rhombohedral NiRhO2 in No. 166 | r2SCAN+U | N(EF): 0.38 per eV per atom
monoclinic Rb3Mn2S4 in No. 15 | r2SCAN+rVV10 | N(EF): 0.37 per eV per atom
tetragonal YCuGa3 in No. 119 | r2SCAN meta-GGA | N(EF): 0.19 per eV per atom
monoclinic Cr2Os3Ir3 in No. 6 | r2SCAN meta-GGA | N(EF): 0.59 per eV per atom
orthorhombic Ba3Pt3Zn2 in No. 63 | r2SCAN meta-GGA | N(EF): 0.45 per eV per atom
Sc9In2Ga in P4/mmm | r2SCAN meta-GGA | N(EF): 0.62 per eV per atom
orthorhombic Ca2Ni3Ga5 in No. 72 | r2SCAN meta-GGA | N(EF): 0.43 per eV per atom
orthorhombic Pt4CuZn8 in No. 25 | r2SCAN meta-GGA | N(EF): 0.23 per eV per atom
MnCo4Ga3 in Pmmm | r2SCAN meta-GGA | N(EF): 0.35 per eV per atom
monoclinic Ba2SrSn2As4 in No. 12 | r2SCAN+rVV10 | N(EF): 0.12 per eV per atom
orthorhombic TiCoPtCu in No. 47 | r2SCAN meta-GGA | N(EF): 0.27 per eV per atom
monoclinic Y4CoZn in No. 15 | r2SCAN meta-GGA | N(EF): 0.72 per eV per atom
orthorhombic NbCr2Pt8 in No. 71 | r2SCAN meta-GGA | N(EF): 0.43 per eV per atom
Ba2Au3Sn4Ge in P-4m2 | r2SCAN meta-GGA | N(EF): 0.44 per eV per atom
cubic MnInCr4Se8 in No. 216 | r2SCAN meta-GGA | N(EF): 0.39 per eV per atom
1T-lithium vanadium disulfide | r2SCAN meta-GGA | N(EF): 0.11 per eV per atom
orthorhombic Rh2Se3 in No. 60 | r2SCAN meta-GGA | N(EF): 0.065 per eV per atom
monoclinic CsNiScS3 in No. 11 | r2SCAN+rVV10 | N(EF): 0.25 per eV per atom
tetragonal Mg2IrAg in No. 123 | r2SCAN meta-GGA | N(EF): 0.28 per eV per atom
La2Pt4InAl3 in P-4m2 | r2SCAN meta-GGA | N(EF): 0.67 per eV per atom
Sc6RuIn5 in Cmmm | r2SCAN meta-GGA | N(EF): 0.43 per eV per atom
Ir5Ga in Cmmm | r2SCAN meta-GGA | N(EF): 0.84 per eV per atom
BaAu2Ga in Pmmn | r2SCAN meta-GGA | N(EF): 0.44 per eV per atom
orthorhombic TaCoP2 in No. 62 | r2SCAN meta-GGA | N(EF): 0.43 per eV per atom